DFT results

the (010) Cu2ZnSnTe3Se surface (Cm, no. 8) (top layer ZnSnTeSe, then CuTe) was studied in r²SCAN+rVV10, where its work function Φ equals 5.2 eV.
La2Mg4CoPd (Amm2, no. 38) was studied in r²SCAN, where its elastic constant C44 equals 26.0 GPa, its elastic constant C55 equals 29.0 GPa and its elastic constant C66 equals 49.1 GPa.
La6Sb2Te3S (C2/m, no. 12) was studied in r²SCAN+rVV10, where its enthalpy of formation equals -1.8 eV per atom.
AgPd2Te2 (C2/m, no. 12) was studied in r²SCAN, where its bulk modulus K equals 51 GPa.